DFT results

lanthanum iridium palladium arsenide (LaIrPdAs2) in P4/nmm, point defect Sn_{As} (5-fold site), 1 in every 16 substituted | DFT (r2SCAN) | substitutional energy 0.56 eV